Calculated properties

Within r2SCAN+U+rVV10, the potassium indium chromium chloride K3InCr2Cl9 (space group P-3m1) is found to have a calculated Eg of 0.00 eV. Cd2OS (space group Pmc21) was studied in B3LYP, where its calculated Eg equals 1.69 eV.